compound; space group; method; remark; result
GaY₂Sc₂Sb₅; R3̄m; PET-OMAD-S (machine-learned potential); -; "unit cell volume (hexagonal axes) 781.8 Å³; number of atoms in the cell 30; volume per atom 26.06 Å³"
SrTa2O6; P4/mmm; r2SCAN; -; "unit cell volume (Z = 1) 123.2 Å³; volume per atom 13.69 Å³"
YPd2Al5; Immm; r2SCAN; -; "unit-cell volume 283.5 Å³; number of atoms in the cell 16; volume per atom 17.72 Å³"
Al₂Ag₂CoTi; Amm2; PET-OMat-S (machine-learned potential); doubtful: it relaxed to a cell whose proportions differ from the given one's by over 8%; cell volume V (Z = 2) 183.5 Å³
AlRu₂Y₃; P4/mmm; LDA; -; unit cell volume (6 atoms) 118.5 Å³
Au₆Ge₅S₉; P222₁; r2SCAN+rVV10; -; "unit cell volume 880.4 Å³; number of atoms in the cell 40; volume per atom 22.01 Å³"
Cu2BiSbS4; P21/m; PET-OMat-S+D3(BJ) (machine-learned potential); -; "cell volume V 330.5 Å³; number of atoms in the cell 16"
La2ZrS5; Pnma; r2SCAN; -; unit cell volume (32 atoms) 709.4 Å³
Zn₂AgCu; Fm3̄m; r2SCAN; -; "volume of the conventional unit cell (Z = 4) 224.6 Å³; volume per atom 14.04 Å³"
Mg5TeSe3S; R3m; HSE06+D3; -; "unit-cell volume (hexagonal axes, 30 atoms) 595.2 Å³; volume per atom 19.84 Å³"
L12 PdFe₃; Pm3̄m; PBE; -; "cell volume V 51.86 Å³; number of atoms in the cell 4; volume per atom 12.97 Å³"
Pt₈Nb₃Zr; Immm; SevenNet-l3i5 (machine-learned potential); -; unit cell volume (Z = 2) 406.2 Å³